Within PET-OMat-S (machine-learned potential), orthorhombic Co4Ni2PtCu5 (Pmm2, #25) is found to have a unit cell volume of 140.8 Å³ and a number of formula units Z of 1.

tetragonal WMo3 (P4/mmm, #123) was studied in DFT (PBE), where its unit cell volume equals 63.80 Å³ and its number of formula units Z equals 1.

orthorhombic Ag2PdS2 (Cmc21, #36) was studied in HSEsol, where its conventional cell volume (20 atoms) equals 366.0 Å³.

rhombohedral Mg4Ni6SiP (R-3m, #166) was studied in DFT (PBEsol), where its unit cell volume (hexagonal axes) equals 456.8 Å³ and its number of formula units Z equals 3.

Within HSE06 hybrid DFT, cubic RbLiSeO4 (F-43m, #216) is found to have a unit cell volume of 529.6 Å³ and a number of atoms in the cell of 28.

Within PET-OMat-S+D3(BJ) (machine-learned potential), trigonal Cd3ZnSTe3 (P3m1, #156) is found to have a cell volume V of 244.4 Å³ and a number of atoms in the cell of 8.

rhombohedral InScO2 (R-3m, #166) was studied in DFT (PBEsol), where its conventional cell volume (hexagonal axes) equals 182.0 Å³, its number of formula units Z equals 3 and its volume per atom equals 15.17 Å³.

hexagonal Sr2La3Sb3As (P63/mcm, #193) was studied in r2SCAN meta-GGA, where its unit-cell volume equals 587.7 Å³, its number of formula units Z equals 2 and its volume per atom equals 32.65 Å³.

orthorhombic BaAg2GeS4 (I222, #23) was studied in HSE06 hybrid DFT, where its unit-cell volume (16 atoms) equals 384.1 Å³ and its volume per atom equals 24.01 Å³.

B2 VRu was studied in DFT (PBE), where its cell volume V (2 atoms) equals 27.09 Å³.

Within r²SCAN+U, orthorhombic Tl3CoO6 (Cmc21, #36) is found to have a cell volume V (Z = 4) of 540.8 Å³.

Within SevenNet-l3i5 (machine-learned potential), cubic TiNb2 (Fd-3m, #227) is found to have a volume of the unit cell of 448.5 Å³ and a number of formula units Z of 8.

Within DFT (PBEsol), Co2PdCu2 (C2/m) is found to have a unit-cell volume (10 atoms) of 117.0 Å³.

orthorhombic Ba4CoTi2O10 (Cmce, #64) was studied in r²SCAN+U, where its volume of the conventional unit cell (68 atoms) equals 991.4 Å³.

tetragonal Nb10ZnAl4 (P42/mnm, #136) was studied in r2SCAN meta-GGA, where its unit-cell volume (Z = 2) equals 508.5 Å³.

Within r2SCAN meta-GGA, trigonal Li2Sr2Mg2SiTeSe2 (P-3m1, #164) is found to have a unit cell volume of 256.2 Å³ and a number of atoms in the cell of 10.

rhombohedral Hg2GeS (R3m, #160) was studied in r²SCAN+rVV10, where its cell volume V (hexagonal axes, 12 atoms) equals 304.6 Å³ and its volume per atom equals 25.38 Å³.

MgSnP2 (I-42d) was studied in r²SCANh, where its volume of the unit cell equals 397.8 Å³ and its number of formula units Z equals 4.

Within GFN1-xTB (tight binding), monoclinic InAl7As7P (Cm, #8) is found to have a unit-cell volume of 706.8 Å³, a number of atoms in the cell of 32 and a volume per atom of 22.09 Å³.

Nb2CoSi2 (C2/m) was studied in r2SCAN meta-GGA, where its unit-cell volume (20 atoms) equals 281.9 Å³ and its volume per atom equals 14.09 Å³.

Within HSE06 hybrid DFT, cubic Y3As5O12 (I-43m, #217) is found to have a cell volume of 1160 Å³ and a number of atoms in the cell of 80.

rhombohedral NiCu4Al2 (R3m, #160) was studied in DFT (PBEsol), where its cell volume (hexagonal axes, Z = 3) equals 255.3 Å³ and its volume per atom equals 12.16 Å³.

Within GFN1-xTB (tight binding), beta-silver iodide is found to have a unit cell volume (4 atoms) of 143.9 Å³.

tetragonal YAlIn2 (P4/mmm, #123) was studied in r2SCAN meta-GGA, where its cell volume V (4 atoms) equals 91.11 Å³.

cubic Pb2AlTaO6 (Fm-3m, #225) was studied in SCAN+rVV10, where its unit cell volume (Z = 4) equals 477.9 Å³.

monoclinic Pb2VF8 (C2/m, #12) was studied in r²SCAN+U, where its unit cell volume (22 atoms) equals 347.8 Å³ and its volume per atom equals 15.81 Å³.

tetragonal LaCuRhGe2 (I-4m2, #119) was studied in PET-OMat-S (machine-learned potential), where its volume of the unit cell (Z = 2) equals 188.3 Å³ and its volume per atom equals 18.83 Å³.

Ti3Zn2Cd (Cmmm) was studied in SOGGA, where its volume of the conventional unit cell (Z = 2) equals 189.3 Å³.

tetragonal TlSnF5 (P4/m, #83) was studied in r²SCAN+rVV10, where its volume of the conventional unit cell equals 124.3 Å³ and its number of atoms in the cell equals 7.

TlPuTiCl6 (C2/c) was studied in r²SCAN+U+rVV10, where its unit cell volume (Z = 4) equals 1092 Å³.

orthorhombic Ba2CuO3 (Immm, #71) was studied in PET-OMAD-S (machine-learned potential), where its unit-cell volume equals 200.3 Å³, its number of formula units Z equals 2 and its volume per atom equals 16.70 Å³.

Within DFT (PBEsol), tetragonal Ta2CoCu (I4/mmm, #139) is found to have a unit-cell volume (16 atoms) of 226.7 Å³.